## Bi1 Hf2 O6 Rb1 in R3
r²SCAN results
static dielectric constant κ: 36.8

## K1 Na1 O1 in Fddd
r²SCAN results
computed E_g: 2.29 eV